r2SCANh run on Li2CuPO4 (I-42m) finished: unit cell volume = 159.0 Å³, number of atoms in the cell = 16
PBE run on Cs6RbS3 (R-3) finished: unit cell volume (hexagonal axes, Z = 6) = 2985 Å³, volume per atom = 49.75 Å³
PBEsol run on AgBiCl6Tl2 (Fm-3m) finished: unit cell volume = 1169 Å³, number of formula units Z = 4
r²SCAN run on Zr3TiO8 (I-42m) finished: unit cell volume = 265.9 Å³, number of atoms in the cell = 24
r²SCAN run on Ba2Bi2Mn (Ibam) finished: unit cell volume = 772.2 Å³, number of atoms in the cell = 20
PBE run on TaNbCN (Cm) finished: unit cell volume (8 atoms) = 89.87 Å³
r²SCAN run on Ba2Ca2Ga3 (C2/m) finished: unit cell volume (Z = 2) = 475.2 Å³
HSE06 run on MoNbW5 (Fmm2) finished: unit cell volume = 448.1 Å³, number of formula units Z = 4, volume per atom = 16.00 Å³
r²SCAN run on scotlandite (O3PbS) finished: unit cell volume (10 atoms) = 147.0 Å³
r2SCANh run on CaCdMg2Se4 (I4/mmm) finished: unit cell volume (16 atoms) = 362.5 Å³
PBE run on ZrSnF6 (Fm-3m) finished: unit cell volume = 706.9 Å³, number of atoms in the cell = 32
MACE-MPA-0 (machine-learned potential) run on AgCu3Ga3 (I4mm) finished: unit cell volume (Z = 2) = 207.8 Å³
LDA run on Mo2SSeTe2 (P3m1) finished: unit cell volume = 123.9 Å³, number of formula units Z = 1
MACE-MPA-0 (machine-learned potential) run on AlBi2O6Ru (C2/m) finished: unit cell volume (Z = 2) = 244.4 Å³
MACE-MPA-0 (machine-learned potential) run on AuBiPb (F-43m) finished: unit cell volume = 354.7 Å³, number of formula units Z = 4, volume per atom = 29.56 Å³
vdW-DF-cx run on SrLaS2F (P4/nmm) finished: unit cell volume (Z = 2) = 236.4 Å³